DFT results

| Compound | Symmetry | Functional | Permittivity at 633 nm (ε1) | Permittivity at 633 nm (ε2) |
|---|---|---|---|---|
| Rh$_5$SrP$_3$ | Cmcm, no. 63 | r²SCAN | 4.8 | 23 |